Computed values

Within MS2, wurtzite-derived BeSiN2 is found to have a unit cell volume (16 atoms) of 132.6 Å³.
MoPtS2Se2 [P-6m2, no. 187] was studied in r2SCAN+D3(BJ), where its unit-cell volume (6 atoms) equals 119.4 Å³.
Within rVV10, SnGeO3 [R3, no. 146] is found to have a volume of the conventional unit cell (hexagonal axes, Z = 6) of 464.2 Å³.
Within DFT-PBEsol, Ir7Al [I4/mmm] is found to have a volume of the conventional unit cell of 224.1 Å³ and a number of atoms in the cell of 16.
Within MS-B86bl, Ca2RhNiGe2 [P-4m2, no. 115] (remark: doubtful: it relaxed to a cell whose proportions differ from the given one's by over 8%) is found to have a conventional cell volume (Z = 1) of 121.3 Å³ and a volume per atom of 20.22 Å³.
PbSiTeO6 [P312, no. 149] was studied in r2SCAN+rVV10, where its volume of the unit cell equals 116.5 Å³ and its number of formula units Z equals 1.
Within DFT-PBEsol, Y5Ni2Sb [I4/mcm, no. 140] is found to have a volume of the unit cell of 753.0 Å³ and a number of formula units Z of 4.
Sc3Te2Se2 [C2/m, no. 12] was studied in DFT-PBEsol, where its volume of the unit cell (Z = 2) equals 338.4 Å³ and its volume per atom equals 24.17 Å³.
InGaPAs [Cm] was studied in PET-MAD-S 1.6 (machine-learned potential), where its volume of the conventional unit cell (24 atoms) equals 580.4 Å³.
UNbB4 [Pbam, no. 55] was studied in DFT-r2SCAN, where its unit-cell volume equals 265.4 Å³ and its number of atoms in the cell equals 24.
MgSc3O [Pm-3m] was studied in DFT (LDA), where its unit cell volume (Z = 1) equals 84.80 Å³ and its volume per atom equals 16.96 Å³.
In2SnS [I-42d, no. 122] was studied in r2SCAN+D3(BJ), where its unit cell volume equals 489.0 Å³ and its number of formula units Z equals 4.
Within PET-OMat-S (machine-learned potential), frohbergite (FeTe2) is found to have a unit cell volume (Z = 2) of 127.6 Å³ and a volume per atom of 21.26 Å³.
Ta3Ni4Bi2 [I4/mmm, no. 139] was studied in DFT-r2SCAN, where its conventional cell volume equals 319.5 Å³ and its number of atoms in the cell equals 18.
Within DFT-r2SCAN, AlGa5As4Sb2 [P1] is found to have a unit cell volume (12 atoms) of 296.4 Å³.
Ag5Cu2Au [Pm, no. 6] was studied in DFT-PBEsol, where its unit cell volume equals 124.6 Å³ and its number of formula units Z equals 1.
Within DFT-PBE, La2TiFeO6 [P4/mmm] is found to have a volume of the unit cell of 122.3 Å³ and a number of atoms in the cell of 10.
pyrite-type OsTe2 was studied in BLYP, where its unit cell volume equals 289.3 Å³ and its number of atoms in the cell equals 12.
Within optPBE-vdW, BaCdGaGe2 [I-4m2, no. 119] is found to have a conventional cell volume of 255.5 Å³, a number of formula units Z of 2 and a volume per atom of 25.55 Å³.
arsenopyrite-type CoSb2 was studied in DFT-PBEsol, where its cell volume V (Z = 4) equals 234.6 Å³.
Within MACE-MPA-0 (machine-learned potential), HfZr2TiSi8 [Amm2, no. 38] is found to have a cell volume of 383.7 Å³, a number of formula units Z of 2 and a volume per atom of 15.99 Å³.
ThRh2B2C [I4/mmm, no. 139] was studied in DFT-r2SCAN, where its volume of the conventional unit cell (Z = 2) equals 152.6 Å³ and its volume per atom equals 12.72 Å³.
GaAlTeO6 [P-42_1m, no. 113] was studied in DFT-PBE, where its volume of the conventional unit cell (18 atoms) equals 187.2 Å³ and its volume per atom equals 10.40 Å³.
RuSe2 [Pa-3, no. 205] was studied in r2SCAN+D3, where its cell volume V equals 209.9 Å³, its number of atoms in the cell equals 12 and its volume per atom equals 17.49 Å³.
La3GaSe6 [Cmc2_1, no. 36] was studied in HSEsol, where its volume of the unit cell equals 1146 Å³, its number of formula units Z equals 4 and its volume per atom equals 28.65 Å³.
Within Hartree-Fock, In2Al2NP3 [P3m1, no. 156] is found to have a unit-cell volume (Z = 1) of 167.7 Å³.
Within DFT-r2SCAN, LaYb2N3 [R-3m, no. 166] is found to have a unit-cell volume (hexagonal axes, Z = 6) of 536.4 Å³.
Ta2NSe2 [P-3m1, no. 164] was studied in r2SCAN+rVV10, where its volume of the unit cell (Z = 1) equals 86.50 Å³ and its volume per atom equals 17.30 Å³.
Within HSE06+D3(BJ), TiNI [P4/nmm, no. 129] is found to have a volume of the unit cell of 109.3 Å³ and a number of formula units Z of 2.
KInBr3 [R-3] was studied in SevenNet-l3i5 (machine-learned potential), where its unit cell volume (hexagonal axes, Z = 6) equals 1127 Å³.
NiCo2Ag [P4/mmm] was studied in PET-OMat-S (machine-learned potential), where its conventional cell volume equals 50.33 Å³, its number of atoms in the cell equals 4 and its volume per atom equals 12.58 Å³.
Within DFT-PBE, TaRe2 [I4/mmm, no. 139] is found to have a unit cell volume (Z = 2) of 95.94 Å³ and a volume per atom of 15.99 Å³.